## Si-I
DFT (r2SCAN) results
calculated smallest direct band-gap energy Eg,dir: 2.75 eV
observed: smallest direct gap = 3.4 eV (diamond, approximate)

## intermetallic LaIrIn4 (Cmcm, orthorhombic)
DFT (r2SCAN) results
shear elastic modulus: 33.8 GPa
Young's modulus: 88.9 GPa
ν: 0.31
crystal density: 9.16 g/cm³
bulk modulus B: 79.3 GPa
universal elastic anisotropy (AU): 1.0